1. Al2Cs2P2S (space group C2/m): PBEsol+D3(BJ) unit cell volume 362.6 Å³, number of atoms in the cell 14
2. CdSeO3 (space group R-3c): r2SCAN meta-GGA unit cell volume (hexagonal axes) 435.2 Å³, number of formula units Z 6
3. In5N2As3 (space group R3m): DFT (PBEsol) unit cell volume (hexagonal axes, Z = 3) 678.9 Å³, volume per atom 22.63 Å³
4. K12Cs2Se7 (space group P-6): r²SCAN+rVV10 unit-cell volume 740.0 Å³, number of formula units Z 1
5. ilmenite-type LiTaO3 (space group R-3): MACE-MPA-0+D3(BJ) (machine-learned potential) unit-cell volume (hexagonal axes, 30 atoms) 335.2 Å³, volume per atom 11.17 Å³
6. In3Ba9O2 (space group P-3m1): r2SCAN meta-GGA cell volume V (14 atoms) 521.6 Å³, volume per atom 37.26 Å³
7. Sc4Ba4As3P (space group I4mm): MACE-MPA-0 (machine-learned potential) unit cell volume (24 atoms) 808.5 Å³, volume per atom 33.69 Å³
8. Mg2SrBa (space group P4/mmm): DFT-LDA unit cell volume 142.0 Å³, number of formula units Z 1